First-principles data

Crystal, Space group, System, Method, Result
WRu3Ge4, "R3, No. 146", -, r2SCAN+SOC, mean density of states in a window of roughly ±0.4 eV centred on E_F 0.574 states/eV per atom
orthorhombic LaTiO3, -, -, HSE06, mean density of states in a window of roughly ±0.4 eV centred on E_F 0.300 states/eV per atom
LaCo2Pt2Si, Cmmm, -, r2SCAN, mean density of states in a window of roughly ±0.4 eV centred on E_F 0.750 states/eV per atom; electron spin polarization in an energy window around E_F -48.54 %; maximum local spin moment 1.330 μB
Pd8Ag, "I4/mmm, No. 139", -, PBEsol, mean density of states in a window of roughly ±0.4 eV centred on E_F 1.620 states/eV per atom; Voigt–Reuss–Hill shear modulus 56.88 GPa; E_VRH 155.4 GPa; second-order elastic constant C11 288.9 GPa; second-order elastic constant C12 117.7 GPa; second-order elastic constant C13 172.0 GPa
ordered Ta0.25Nb0.75Al3, "P2/m, No. 10", "neutral V_Al defect (site 2 of 6), 32-atom cell", r2SCAN, mean density of states in a window of roughly ±0.4 eV centred on E_F 0.349 states/eV per atom
rock-salt TiC, Fm-3m, "Mg substituting for Ti, 1 in 27", SG4, mean density of states in a window of roughly ±0.4 eV centred on E_F 0.201 states/eV per atom
ordered Zr0.5Ti0.5Ni3, "Cmmm, No. 65", -, LDA, mean density of states in a window of roughly ±0.4 eV centred on E_F 0.952 states/eV per atom
TiW2NbSe8, "P-6m2, No. 187", "neutral V_W defect, 36-atom cell", LDA, mean density of states in a window of roughly ±0.4 eV centred on E_F 0.584 states/eV per atom